First-principles data

Calculations on Li3Mg2S6U (C2/m) with DFT (r2SCAN) yield a mean Li Bader volume of 3.8 Å^3, a mean Mg Bader volume of 5.7 Å^3, a mean U Bader volume of 17.7 Å^3 and a mean S Bader volume of 30.2 Å^3.
Calculations on Cs2RbBi (P63/mmc) with r²SCAN+rVV10 yield a mean Cs Bader volume of 46.9 Å^3, a mean Rb Bader volume of 35.7 Å^3 and a mean Bi Bader volume of 79.0 Å^3.
Calculations on Al5W (R-3c) with DFT (r2SCAN) yield a mean W Bader volume of 33.5 Å^3 and a mean Al Bader volume of 11.4 Å^3.
With DFT (r2SCAN), we obtain for BaGa2Mg2 (I4/mmm) a mean Ba Bader volume of 28.9 Å^3, a mean Mg Bader volume of 9.7 Å^3 and a mean Ga Bader volume of 40.3 Å^3.